Computed values

With HSEsol, we obtain for Ge38Sb7NI8 (space group R3) an E_form of -0.05 eV atom⁻¹. Calculations on WTi2Al3 (space group Amm2) with DFT-PBEsol yield an E_form of -0.24 eV atom⁻¹. Calculations on YCu11Ga (space group C2/m) with DFT-r2SCAN yield an E_form of -0.12 eV atom⁻¹. With DFT-HSE06, we obtain for Al4GaN3As2 (space group P1) an E_form of -0.77 eV atom⁻¹. Calculations on La2Ir4ZnGe3 (space group P-4m2) with DFT-r2SCAN yield an E_form of -0.82 eV atom⁻¹. Calculations on Cu2CdGeTeSSe2 (space group Cm) with LAK (remark: doubtful: it includes the strain energy of another functional's geometry) yield an E_form of -0.42 eV atom⁻¹. With r²SCAN+rVV10, we obtain for K2AuTaS4 (space group Fddd) an E_form of -1.13 eV atom⁻¹. With DFT-r2SCAN, we obtain for MgIr2Sn (space group Fm-3m) an E_form of -0.36 eV atom⁻¹.